{"compound": "monoclinic Fr₂NpS₃", "space_group": "C2/c, monoclinic", "method": "r2SCAN+rVV10", "energy above the convex hull [meV/atom]": 0.0, "crystal density [g/cm³]": 5.78, "formation enthalpy with spin-orbit coupling [eV atom⁻¹]": -1.617}
{"compound": "Zr–Hf–Nb–Al–O glass (11.8 at.% Zr, 8.6 at.% Hf, 7.6 at.% Nb, 4.9 at.% Al and 67.1 at.% O)", "method": "r2SCAN+rVV10", "remark": "a learned potential made the glass; this method failed its lab check; its conductivities tend to be low", "κAF(300 K) [W/mK]": 0.919, "coefficient of thermal diffusivity at room temperature [mm²/s]": 0.371}
{"compound": "Cu2AsPO7", "space_group": "Cm", "method": "r2SCAN meta-GGA", "band gap pressure coefficient [meV/GPa]": -57.4, "calculated V(dE_g/dV) [eV]": 4.51, "calculated change in the smallest direct energy gap per unit volumetric strain [eV]": 4.66, "log-log slope of magnetic moment versus volume": 0.01, "bulk modulus (K) [GPa]": 78.6}
{"compound": "monoclinic BeMn₂F₆", "space_group": "C2/c, monoclinic", "method": "r2SCAN+U", "crystal density [g/cm³]": 3.60, "decomposition energy ΔEd (compound minus competing phases) [meV/atom]": 21}
{"compound": "alforsite (barium chloride phosphate)", "method": "r2SCAN meta-GGA", "energy above the convex hull [meV/atom]": 0.0, "cohesion energy [eV atom⁻¹]": 5.81, "crystal density [g/cm³]": 4.75, "expt.": "density = 4.83 g/cm³ (alforsite, apatite type)"}
{"compound": "tetragonal As₂CuO₄", "space_group": "P4/ncc, tetragonal", "method": "r2SCAN meta-GGA", "remark": "not the ground state", "calculated band gap Eg [eV]": 0.57}
{"compound": "YScRu4", "space_group": "F-43m", "method": "r2SCAN meta-GGA", "single-crystal elastic constant C11 [GPa]": 198, "single-crystal elastic constant C12 [GPa]": 172, "single-crystal elastic constant C44 [GPa]": 54.3}
{"compound": "orthorhombic YbPdGe", "space_group": "Imm2, orthorhombic", "method": "r2SCAN meta-GGA", "DOS at EF [per eV per atom]": 1.23}
{"compound": "tetragonal La₂AgSb₄", "space_group": "P-4m2, tetragonal", "method": "r2SCAN+rVV10", "lanthanum 5d density of states at the Fermi energy per eV per lanthanum atom": 0.28, "lanthanum 4f density of states at the Fermi energy per eV per lanthanum atom": 0.11, "silver 4d density of states at the Fermi energy per eV per silver atom": 0.10, "antimony 5s density of states at the Fermi energy per eV per antimony atom": 0.029, "antimony 5p density of states at the Fermi energy per eV per antimony atom": 0.51}
{"compound": "tetragonal Co₂FeS₄", "space_group": "P4₁22, tetragonal", "method": "HSE06 hybrid DFT", "calculated band gap Eg [eV]": 0.77}
{"compound": "AgCrF6", "space_group": "P-1", "method": "r2SCAN+U", "single-crystal elastic constant C11 [GPa]": 64.3, "single-crystal elastic constant C12 [GPa]": 9.7, "single-crystal elastic constant C13 [GPa]": 29.7, "single-crystal elastic constant C22 [GPa]": 41.5, "single-crystal elastic constant C23 [GPa]": 21.8, "single-crystal elastic constant C33 [GPa]": 68.7}
{"compound": "triclinic CrSn(BO₃)₂", "space_group": "P-1, triclinic", "method": "r2SCAN+U", "G [GPa]": 71.6, "E [GPa]": 184, "Poisson ratio": 0.29, "crystal density [g/cm³]": 4.74, "bulk modulus (K) [GPa]": 130, "universal anisotropy index (5G_V/GR + KV/KR − 6)": 1.2}
{"compound": "hexagonal elemental nitrogen", "space_group": "P6₃/mmc, hexagonal", "system": "+1.5% strain applied along the [11-20] axis", "method": "BEEF-vdW", "lowest ω_opt(Γ) (< 0 if imaginary) [1/cm]": -50.58}
{"compound": "orthorhombic LiY₂Ti₂O₅S₂", "space_group": "Immm, orthorhombic", "method": "r2SCAN meta-GGA", "electric field gradient Vzz at Ti [×10²¹ V/m²]": 4.35, "Ti quadrupolar asymmetry parameter ηQ": 0.78, "magnitude of CQ(Ti) [MHz]": 26.0, "frequency of the uppermost Ti NQR line [MHz]": 5.20, "electric field gradient Vzz at S [×10²¹ V/m²]": -2.03, "S quadrupolar asymmetry parameter ηQ": 0.14}
{"compound": "monoclinic calcium tetrafluoroborate", "space_group": "C2/m, monoclinic", "method": "r2SCAN+rVV10", "effective mass of electrons [mₑ]": 5.10}
{"compound": "monoclinic ZnSbF₅", "space_group": "Cc, monoclinic", "method": "HSE06 hybrid DFT", "calculated band gap Eg [eV]": 5.38}
{"compound": "TiNi3 on GaP(001)", "method": "r2SCAN meta-GGA", "γ_int [J/m2]": 0.77}
{"compound": "SiGe (Ge fraction 0.25)/Ge heterojunction (substrate: Si(001))", "method": "HSE06+SOC", "band offset CBM(second layer) − CBM(first layer) [eV]": 0.316, "band offset VBM(first layer) − VBM(second layer) [eV]": -0.796, "calculated Eg(first layer) [eV]": 0.935, "calculated Eg(second layer) [eV]": 0.455}
{"compound": "tetragonal LaCuON", "space_group": "P4/nmm, tetragonal", "method": "r2SCAN meta-GGA", "lanthanum 5d density of states at the Fermi energy per eV per lanthanum atom": 0.056, "lanthanum 4f density of states at the Fermi energy per eV per lanthanum atom": 0.013, "copper 3d density of states at the Fermi energy per eV per copper atom": 0.15, "oxygen 2p density of states at the Fermi energy per eV per oxygen atom": 0.009, "nitrogen 2p density of states at the Fermi energy per eV per nitrogen atom": 0.22}
{"compound": "hexagonal Ti₃AsN₂", "space_group": "P6₃/mmc, hexagonal", "method": "r2SCAN meta-GGA", "resistivity–mean free path product along the worst axis [×10⁻¹⁶ Ω m²]": 11.3}
{"compound": "chalcopyrite ZnGeSb₂", "system": "(001)-plane biaxial strain: +1.5%", "method": "GGA-PBEsol", "lowest ω_opt(Γ) (< 0 if imaginary) [1/cm]": 48.35}
{"compound": "TiSi3", "space_group": "Pmma", "method": "r2SCAN meta-GGA", "V/N [Å^3/atom]": 15.6}
{"compound": "tetragonal IrBi₄", "space_group": "I4₁/a, tetragonal", "method": "r2SCAN+rVV10", "electric field gradient Vzz at Bi [×10²¹ V/m²]": 9.76, "Bi quadrupolar asymmetry parameter ηQ": 0.59, "magnitude of CQ(Bi) [MHz]": 99.6, "frequency of the uppermost Bi NQR line [MHz]": 16.1}
{"compound": "Si2N2O", "space_group": "Cmc21", "system": "N on O's site", "method": "PBE0", "(0/+) defect level above the top of the valence band [eV]": 0.67, "(−/0) defect level above the top of the valence band [eV]": 2.51}
{"compound": "orthorhombic CuAsTe", "space_group": "Pbcn, orthorhombic", "method": "r2SCAN meta-GGA", "crystal density [g/cm³]": 5.96, "decomposition energy ΔEd (compound minus competing phases) [meV/atom]": 10, "cohesion energy [eV atom⁻¹]": 3.07, "Fermi-level density of states [per eV per atom]": 0.04}
{"compound": "trigonal Cu₆Br₅Cl", "space_group": "P3m1, trigonal", "method": "r2SCAN+rVV10", "effective mass of electrons [mₑ]": 0.31}
{"compound": "tetragonal Ca₂Pd₃PtSi₄", "space_group": "P-4m2, tetragonal", "method": "r2SCAN meta-GGA", "real part of the dielectric function at 633 nm": -12, "ε2 at 633 nm": 12}
{"compound": "tetragonal AcAgOSe", "space_group": "P4/nmm, tetragonal", "system": "(110)-plane biaxial strain: +1.5%", "method": "MACE-MPA-0+D3(BJ) (machine-learned potential)", "V/N [Å^3/atom]": 20.4}
{"compound": "trigonal CdZnSe₂", "space_group": "P3m1, trigonal", "system": "Se self-interstitial", "method": "r2SCAN+rVV10 with HSE06 band edges", "free-to-bound emission linewidth at room temperature (electron capture in charge state +1) [eV]": 0.30}
{"compound": "orthorhombic ZrTiRu", "space_group": "Imma, orthorhombic", "method": "r2SCAN meta-GGA", "bare plasma frequency ωpl [eV]": 3.00, "RMS Fermi velocity [×10⁵ m/s]": 2.40, "ρ0 × λ [×10⁻¹⁶ Ω m²]": 14.7, "lowest plasma frequency ωp [eV]": 2.67, "highest plasma frequency ωp in any direction [eV]": 3.18, "ρλ product along the best axis [×10⁻¹⁶ Ω m²]": 13.8}
{"compound": "trigonal Li₅Ga₄", "space_group": "P-3m1, trigonal", "method": "r2SCAN meta-GGA", "V/N [Å^3/atom]": 14.8}
{"compound": "tetragonal Mg₆GeSb", "space_group": "P4/nmm, tetragonal", "system": "(101) slab", "method": "r2SCAN+rVV10", "surface formation energy [J/m2]": 0.80}